When InAgTi2 in No. 99 is calculated with PET-OMat-S (machine-learned potential), the cell volume V (Z = 1) is 74.08 Å³.

When YInSc3N5 in No. 44 is calculated with HSE06, the cell volume V is 244.1 Å³ and the number of formula units Z is 2.

We ran SevenNet-l3i5 (machine-learned potential) on SnSi5 in P3m1 and found that its cell volume V is 136.2 Å³, its number of formula units Z is 1 and its volume per atom is 22.69 Å³.

When SnHgSr in No. 186 is calculated with r²SCAN+rVV10, the cell volume V (6 atoms) is 171.5 Å³ and the volume per atom is 28.58 Å³.